Compound, Space group, Theory, Result
rutile vanadium dioxide, -, PBE, unit-cell volume 59.85 Å³; number of atoms in the cell 6
ReTaTe4, "Pmma, #51", r2SCAN+rVV10, volume of the unit cell (Z = 2) 314.2 Å³
InNi2Nb, "Fm-3m, #225", r2SCAN, conventional cell volume 231.4 Å³; number of formula units Z 4; volume per atom 14.46 Å³
HgLa2S4, "I-42d, #122", r2SCAN, unit-cell volume 800.0 Å³; number of atoms in the cell 28
Mo2NdSbO9, "C2/c, #15", r2SCAN, unit cell volume (Z = 8) 1722 Å³
SnPbRa, "P3m1, #156", r2SCAN, cell volume V 118.1 Å³; number of atoms in the cell 3; volume per atom 39.36 Å³
CrTa4, "R-3m, #166", OFR2, "unit cell volume (hexagonal axes, Z = 3) 247.3 Å³; volume per atom 16.49 Å³"
Sn2GeSiO8, "Pm, #6", rigid-ion Morse (force field), conventional cell volume (12 atoms) 124.5 Å³
AlInZn2O5, "P63/mmc, #194", r2SCAN, unit-cell volume (18 atoms) 204.3 Å³; volume per atom 11.35 Å³
Sn2CoSi2, "C2/m, #12", MACE-MPA-0 (machine-learned potential), volume of the unit cell 366.8 Å³; number of formula units Z 4
Ga2CsOF5, "I41md, #109", HSE06, volume of the unit cell 526.3 Å³; number of formula units Z 4
AuAl, P213, PBE, unit-cell volume 136.6 Å³; number of formula units Z 4; volume per atom 17.08 Å³
RuPaB4, "Cmmm, #65", r2SCAN, cell volume (24 atoms) 248.4 Å³
GaInMgO4, "R3m, #160", r2SCAN, unit cell volume (hexagonal axes) 243.8 Å³; number of formula units Z 3
Ti4C2SbS, "P-6m2, #187", r2SCAN, unit cell volume 109.5 Å³; number of atoms in the cell 8
AlCdMgCa3, "I4/mmm, #139", PET-MAD-S 1.6 (machine-learned potential), unit cell volume 673.1 Å³; number of formula units Z 4; volume per atom 28.04 Å³
Ir2LuCa, "Fm-3m, #225", PBE, volume of the conventional unit cell 307.5 Å³; number of atoms in the cell 16
NiTa2Ge, "P21/m, #11", r2SCAN+rVV10, volume of the conventional unit cell 121.2 Å³; number of atoms in the cell 8
Zr2N2O, "I4/mmm, #139", PBE, conventional cell volume (Z = 2) 179.8 Å³
AlGaIn2N4, "Pm, #6", GFN1-xTB (tight binding), unit-cell volume (8 atoms) 117.6 Å³
Al2Zn2La, "P4/mmm, #123", WC, cell volume V (Z = 1) 96.54 Å³
Nb3Bi3TeO14, "R3, #146", r2SCAN, "unit cell volume (hexagonal axes, Z = 3) 940.0 Å³; volume per atom 14.92 Å³"
AlB2-type scandium diboride, -, mBEEF, volume of the conventional unit cell 30.14 Å³; number of atoms in the cell 3; volume per atom 10.05 Å³
Ti6SeO5, "P-62m, #189", PBEsol, unit cell volume 127.8 Å³; number of atoms in the cell 12; volume per atom 10.65 Å³